DFT (r2SCAN) predicts that Li6WN4 (P42/nmc) has a conventional cell volume of 215.8 Å³ and a number of formula units Z of 2.
MACE-MPA-0 (machine-learned potential) gives Pb2CdSe3 (P-3m1) a conventional cell volume (6 atoms) of 166.6 Å³ and a volume per atom of 27.77 Å³.
MACE-MPA-0 (machine-learned potential) gives Pd (Fm-3m) a conventional cell volume of 62.08 Å³, a number of atoms in the cell of 4 and a volume per atom of 15.52 Å³.
DFT-PBEsol predicts that KYTe2 (P-3m1) has a conventional cell volume of 139.1 Å³ and a number of atoms in the cell of 4.
DFT-PBEsol gives MgNi5P2 (Immm) a conventional cell volume of 191.9 Å³ and a number of atoms in the cell of 16.
DFT (r2SCAN) predicts that Zr4Ga2Al9Si (Pmmm) has a conventional cell volume (Z = 1) of 272.6 Å³.
r²SCAN+U predicts that LiFeTiO4 (Imma) has a conventional cell volume (28 atoms) of 296.5 Å³.
DFT (r2SCAN) predicts that LiLa2CuO2Se2 (P-4m2) has a conventional cell volume (8 atoms) of 147.4 Å³.
DFT (r2SCAN) predicts that Rb8Ag2WS8 (C2) has a conventional cell volume of 1375 Å³ and a number of atoms in the cell of 38.
DFT (r2SCAN) gives TbCuO2 (R-3m) a conventional cell volume (hexagonal axes) of 186.6 Å³ and a number of atoms in the cell of 12.
DFT (r2SCAN) gives Mn2VAl (Fm-3m) a conventional cell volume (16 atoms) of 221.9 Å³ and a volume per atom of 13.87 Å³.
DFT (r2SCAN) predicts that LiSiBO4 (I-4) has a conventional cell volume of 131.2 Å³ and a number of formula units Z of 2.
DFT (r2SCAN) predicts that TiV5Ga2 (Pmmm) has a conventional cell volume (16 atoms) of 230.1 Å³ and a volume per atom of 14.38 Å³.
DFT (r2SCAN) predicts that ThCl4 (I41/a) has a conventional cell volume (Z = 4) of 546.8 Å³ and a volume per atom of 27.34 Å³.
MACE-MPA-0 (machine-learned potential) predicts that Sr2AlTaO6 (P4/mmm) has a conventional cell volume (Z = 1) of 124.5 Å³.
DFT-PBEsol gives Pd2HgAg (C2/m) a conventional cell volume (Z = 2) of 130.1 Å³ and a volume per atom of 16.26 Å³.
DFT (r2SCAN) predicts that Ti6WN8 (Fm-3m) has a conventional cell volume (60 atoms) of 598.8 Å³.
hybrid DFT (HSE06) predicts that Ti6ZnTe2 (P-62m) has a conventional cell volume of 159.1 Å³ and a number of atoms in the cell of 9.
r²SCAN+SOC gives ZrNbSiC (P63mc) a conventional cell volume (8 atoms) of 119.4 Å³.
r²SCAN+rVV10 predicts that CsKMg2H2F4 (Pmmm) has a conventional cell volume of 136.4 Å³ and a number of formula units Z of 1.
DFT (r2SCAN) gives Fe7Al (I4/mmm) a conventional cell volume of 189.8 Å³, a number of formula units Z of 2 and a volume per atom of 11.86 Å³.
DFT (r2SCAN) predicts that PbPtO3 (Pnma) has a conventional cell volume (20 atoms) of 276.0 Å³.
DFT (r2SCAN) gives SrPtIn3 (Pnma) a conventional cell volume (20 atoms) of 498.4 Å³ and a volume per atom of 24.92 Å³.
r²SCAN+U gives CoGeF8 (P21/c) a conventional cell volume of 247.0 Å³ and a number of atoms in the cell of 20.
DFT (r2SCAN) gives monoclinic wolframite-type CuWO4 (P2/c) (remark: not the ground state) a conventional cell volume of 130.3 Å³ and a number of formula units Z of 2.
DFT (r2SCAN) gives SrZnIn (P-6m2) a conventional cell volume (Z = 1) of 82.23 Å³.
PET-OMAD-S (machine-learned potential) gives cubic antiperovskite Ca3NSb a conventional cell volume (5 atoms) of 110.7 Å³.
r²SCAN+rVV10 predicts that HfBe2 (P63/mmc) has a conventional cell volume (Z = 2) of 77.88 Å³.
DFT (r2SCAN) predicts that Ga2Ge7 (P21/m) has a conventional cell volume of 400.7 Å³ and a number of formula units Z of 2.
DFT-PBE gives HfO2 (P42/nmc) a conventional cell volume of 67.34 Å³ and a number of atoms in the cell of 6.
DFT-PBEsol predicts that AuGaTe2 (I-42d) has a conventional cell volume (Z = 4) of 472.2 Å³.
hybrid DFT (HSE06) predicts that CuFeCoSn2 (Pmma) (remark: doubtful) has a conventional cell volume of 172.7 Å³ and a number of atoms in the cell of 10.